Calculated properties

AM05 predicts that AuB2 (P6/mmm) has a density of states within about 0.4 eV of the Fermi level of 0.341 states/eV per atom.
rev-vdW-DF2 predicts that IrO2 (Pa-3) has a density of states within about 0.4 eV of the Fermi level of 0.635 states/eV per atom.
LDA gives Ga incorporated on the B sublattice (4-fold site) in VB3 (C2/m) (site fraction 1/18) a density of states within about 0.4 eV of the Fermi level of 0.209 states/eV per atom.
HSE06 predicts that Ni substituting for Zn in SrCa2Zn2 (I4/mmm) (25% Ni) has a density of states within about 0.4 eV of the Fermi level of 0.683 states/eV per atom.
HSE06 gives ZrMo2SnS8 (P2/m) (at 4 GPa) a density of states within about 0.4 eV of the Fermi level of 0.177 states/eV per atom.
r2SCAN gives a neutral S vacancy (next to 5 Cd and 1 Sn) in Cd3SnS4 (P4/mmm) (32-atom simulation cell) a density of states within about 0.4 eV of the Fermi level of 0.129 states/eV per atom.
PBEsol predicts that Al incorporated on the Sn sublattice in NiSn4 (P4/nbm) (3.12% Al doping) (remark: doubtful) has a density of states within about 0.4 eV of the Fermi level of 0.431 states/eV per atom.
LDA gives Sb substituting for Sn in A15 V3Sn (Pm-3n) (1 in 8) a density of states within about 0.4 eV of the Fermi level of 1.373 states/eV per atom.
HSE06 predicts that TaTi5C4Si2 (P3m1) has a density of states within about 0.4 eV of the Fermi level of 0.243 states/eV per atom.
PBEsol gives Cu2CaGeTe4 (Ama2) a density of states within about 0.4 eV of the Fermi level of 0.500 states/eV per atom and an energy relative to the I-42m order of 41.18 meV/atom.
MVS gives AgGaTe2 (Amm2) a density of states within about 0.4 eV of the Fermi level of 0.176 states/eV per atom.
WC predicts that P incorporated on the N sublattice (site 1 of 6) in Hf3Zr2TaN6 (P3m1) (16.7% P doping) has a density of states within about 0.4 eV of the Fermi level of 0.321 states/eV per atom.
MS0 predicts that CrRh2In (I4/mmm) has a density of states within about 0.4 eV of the Fermi level of 0.545 states/eV per atom and a largest spin moment on one atom of 2.720 μB.
HISS predicts that La2YBiTe2 (C2) has a density of states within about 0.4 eV of the Fermi level of 0.436 states/eV per atom and an energy of mixing from Y3BiTe2 and La3BiTe2 in the Immm structure of 9.471 meV/atom.
SCAN+rVV10 predicts that Ta incorporated on the Zr sublattice (site 2 of 2) in Zr4AuC2As (P-6m2) (site fraction 1/16) has a density of states within about 0.4 eV of the Fermi level of 0.491 states/eV per atom.
PBEsol predicts that CaAuMgZnGa (C2) has a density of states within about 0.4 eV of the Fermi level of 0.456 states/eV per atom and an energy of mixing from CaAuZn2Ga and CaAuMg2Ga in the I4mm structure of -13.58 meV/atom.
HSE06 predicts that Sc6SnGeS4 (C2/m) has a density of states within about 0.4 eV of the Fermi level of 0.403 states/eV per atom.
HSE06+D3(BJ) predicts that Ni incorporated on the Ta sublattice in TaS2 (R-3m) (site fraction 1/8) has a density of states within about 0.4 eV of the Fermi level of 0.277 states/eV per atom, a spin polarisation near the Fermi level of 2.01 %, a net spin moment of the cell of 2.024 μB and a largest spin moment on one atom of 1.474 μB.
PBEsol gives Cu2ZnO4 (Fd-3m) (remark: doubtful: the run may have ended in a false, metastable or unconverged electronic or spin state) a density of states within about 0.4 eV of the Fermi level of 0.988 states/eV per atom and a largest spin moment on one atom of 0.000 μB.
r²SCAN+SOC predicts that La2Cu4As3 (I-4m2) has a density of states within about 0.4 eV of the Fermi level of 0.450 states/eV per atom.
r2SCAN gives Pt7ZnSi2 (I4/mmm) a density of states within about 0.4 eV of the Fermi level of 0.391 states/eV per atom.
r²SCAN+D3(BJ)+SOC predicts that Ba2Nb5O9 (P4/mmm) (biaxially strained by +1.5% in the (100) plane) has a density of states within about 0.4 eV of the Fermi level of 0.180 states/eV per atom, an energy relative to the unstrained cell of 7.655 meV/atom and a mean in-plane stress, positive in tension of 5.954 GPa.
r2SCAN predicts that Ga incorporated on the Ge sublattice in Nb4GeC2Sb (P-6m2) (site fraction 1/4) has a density of states within about 0.4 eV of the Fermi level of 0.445 states/eV per atom.
HSE06 gives FeBiO4 (I4_1md) a density of states within about 0.4 eV of the Fermi level of 0.025 states/eV per atom, a spin polarisation near the Fermi level of 92.67 % and a largest spin moment on one atom of 4.201 μB.
HSE06 predicts that a neutral Pd vacancy in CaPd2Sn (P6_3/mmc) (32-atom simulation cell) has a density of states within about 0.4 eV of the Fermi level of 0.414 states/eV per atom.
v2-sregTM gives TaFePd4 (Cmmm) a density of states within about 0.4 eV of the Fermi level of 0.612 states/eV per atom and a largest spin moment on one atom of 2.395 μB.
HISS predicts that Te substituting for As (site 1 of 2) in Nb4AsP3 (Cm) (1 in 4) (remark: doubtful: the average over energy may be far from the value at the Fermi level itself, and can even change the other way) has a density of states within about 0.4 eV of the Fermi level of 0.218 states/eV per atom.
LDA gives Fe2AlGaGe2 (P4mm) a density of states within about 0.4 eV of the Fermi level of 0.609 states/eV per atom.
r²SCAN+SOC gives ZrW2 (P6_3/mmc) a density of states within about 0.4 eV of the Fermi level of 0.559 states/eV per atom.
v2-sregTM predicts that Al incorporated on the B sublattice in SrInB2O6 (R-3) (site fraction 1/8) has a density of states within about 0.4 eV of the Fermi level of 0.472 states/eV per atom.
r2SCAN gives HfTi5N6 (P4/mmm) a density of states within about 0.4 eV of the Fermi level of 0.406 states/eV per atom.
SG4 gives CaMnRhP2 (I-4m2) a density of states within about 0.4 eV of the Fermi level of 0.525 states/eV per atom.